{"compound": "enargite-type Cu3PS4", "method": "PBEsol", "unit cell volume (16 atoms) [Å³]": 267.6}